DFT results

Tl2NiCl3F (Immm)
functional: r²SCAN+U
total spin moment: 0.00 μB per formula unit

PuGe3 (Pm-3m)
functional: HISS
remark: not the ground state
net magnetic moment: 4.87 μB per formula unit

Nb1 W2 (I4/mmm)
functional: r²SCAN
total spin moment: 0.00 μB/formula unit

Ca1 Mn2 Sn2 (I4/mmm)
functional: GGA-PBEsol
remark: not the ground state
total magnetic moment per formula unit: 4.85 μB

Hf6 Os1 Sb2 (P-62m)
functional: r²SCAN
total spin moment: 0.00 μB/formula unit

Cs1 O5 Te1 V1 (P2_1/c)
functional: r²SCAN+rVV10
total spin moment: 0.00 μB per formula unit

AuPS4 (P42/mcm)
functional: GGA-PBE
magnetic moment per formula unit: 0.00 μB

Fe3 O4 (F-43m)
functional: AM05
remark: another spin order may be lower
total spin moment per formula unit: 8.40 μB